1. Ga (Cmce), at 20 GPa: revPBE density of states within about 0.2 eV of the Fermi level 0.140 states/eV per atom